DFT-r2SCAN predicts that YAg2Zn4 in I4/mmm has an Y 4d electron count per atom (filled states) of 2.8, a band center ε_4d − EF of occupied Y states of -2.39 eV, an Ag 4d electron count per atom (filled states) of 9.8, a band center ε_4d − EF of occupied Ag states of -5.23 eV, a Zn 3d electron count per atom (filled states) of 10 and a band center ε_3d − EF of occupied Zn states of -7.71 eV. DFT-r2SCAN gives Ba3In4O9 in R3 a formation enthalpy of -2.24 eV/atom. DFT-r2SCAN predicts that La6MoO12 in #148 has a κL along a at room temperature (BTE, r2SCAN) of 2.81 W/(m·K), a κL along b at room temperature (r2SCAN, phonon BTE) of 2.81 W/(m·K), a phonon thermal conductivity along the c axis at room temperature from r2SCAN Boltzmann transport calculations of 3.69 W/(m·K), a cutoff MFP giving half of the total lattice thermal conductivity at room temperature by the BTE with the r2SCAN meta-GGA of 42.4 nm, a direction-averaged phonon thermal conductivity of the isotopically pure crystal at room temperature from the Boltzmann transport equation with r2SCAN of 3.11 W/(m·K) and a Γ_4ph/Γ_total of heat-carrying phonons at room temperature (r2SCAN, BTE) of 5.5 %. r²SCAN+U predicts that Mg5CoO6 in C2/m (at 300 K) has a frequency ω at which the normalized cumulative κL of 100 nm grains reaches 50% of 174 cm-1 and a frequency ω at which the normalized cumulative κL of 100 nm grains reaches 90% of 416 cm-1. r²SCAN shifted to the HSE06 gap gives BaGa2O6Te in #15 a photon energy hν at the 1 per micron onset of direct absorption of 4.47 eV, a calculated onset–gap separation (E_onset − E_gap) of 0.03 eV, a photon energy hν at the 10 per micron onset of direct absorption of 4.78 eV, a direct contribution to the absorption coefficient at 589 nm of 0.00 per μm and an ideal solar cell efficiency for a 0.5 μm thick absorber with direct absorption only of 0.0 %. DFT-r2SCAN predicts that AgAu4 in #87 has a mean Bader effective charge QB of Ag of 0.30 e and a mean Bader effective charge QB of Au of -0.08 e. r²SCAN+U gives Ac2O6Pu in #58 a volume per atom of 20.1 Å³ per atom. DFT-HSE06 predicts that AsGaIn4P4 in #119 (pressure: 1 GPa) has a calculated smallest valence-to-conduction band gap at the same k-point of 1.317 eV.